{"compound": "TiV₇O₁₂", "space_group": "P1", "method": "r2SCAN+U", "main component V_zz of the EFG tensor at Ti [×10²¹ V/m²]": -1.37, "EFG asymmetry (Ti)": 0.73, "modulus of the titanium nuclear quadrupole coupling e²Qq/h [MHz]": 8.17, "maximum titanium nuclear quadrupole resonance (NQR) frequency [MHz]": 1.65}
{"compound": "Mn3O2(BO3)", "space_group": "Pbam", "system": "(201) surface", "method": "r2SCAN+U", "remark": "with the H2O split", "energy of adsorption of H₂O at a metal or metalloid ion site [eV]": -1.18, "CO adsorption energy minus H₂O adsorption energy on a metal/metalloid cation [eV]": 0.50}
{"compound": "HfV₂N₂", "space_group": "Immm", "method": "PBEsol", "mean atomic volume [A^3/atom]": 11}
{"compound": "HfPd₂Au", "space_group": "P4/mmm", "method": "r2SCAN", "bare plasma frequency ω_pl [eV]": 4.86, "r.m.s. Fermi speed [×10⁵ m/s]": 7.06, "product of resistivity and mean free path [×10⁻¹⁶ Ω m²]": 15.1, "minimum plasma frequency [eV]": 4.24, "largest intraband plasma frequency [eV]": 5.14, "ρ × λ (best axis) [×10⁻¹⁶ Ω m²]": 13.3}
{"compound": "CrMn₂Co", "space_group": "Fm3̄m", "system": "under biaxial strain of +2.4% in the (110) plane", "method": "LDA", "remark": "doubtful", "mean density of states in a window of roughly ±0.2 eV centred on E_F [states/eV per atom]": 0.575, "mean Fermi velocity ⟨v_F⟩ [10⁵ m/s]": 2.743, "spin polarisation in the vicinity of the Fermi level [%]": 31.64, "largest atomic spin magnetic moment [μB]": 2.094, "magneto-crystalline anisotropy energy per atom (positive values indicate an easy axis) [meV per atom]": -0.005, "magnetocrystalline anisotropy energy per unit volume (positive values favor an easy axis) [MJ/m³]": -0.076}
{"compound": "Rb₃PaNp₃S₈", "space_group": "R3̄m", "method": "r2SCAN+rVV10", "Rb 4p PDOS per atom integrated over occupied states": 6.0, "VBM-referenced center of mass of the occupied Rb 4p partial DOS [eV]": -12.18, "Pa 6d PDOS per atom integrated over occupied states": 2.4, "Pa 5f PDOS per atom integrated over occupied states": 1.8, "VBM-referenced center of mass of the occupied Pa 5f partial DOS [eV]": -1.25, "Np 6d PDOS per atom integrated over occupied states": 1.9}
{"compound": "ordered Ga₀.₅Al₀.₅Bi", "space_group": "I4̄2d", "method": "r2SCAN+rVV10", "mean atomic volume [A^3/atom]": 32}
{"compound": "Ta3N5", "space_group": "Cmcm", "system": "holes", "method": "r2SCAN + SOC", "thermoelectric power (TEP) at 900 K with doping of 1e+18 per cubic centimetre [μV K⁻¹]": 681, "thermoelectric power (TEP) at 900 K with doping of 1e+19 per cubic centimetre [μV K⁻¹]": 483, "thermoelectric power (TEP) at 900 K with doping of 1e+20 per cubic centimetre [μV K⁻¹]": 289, "thermoelectric power (TEP) at 900 K with doping of 1e+21 per cubic centimetre [μV K⁻¹]": 117}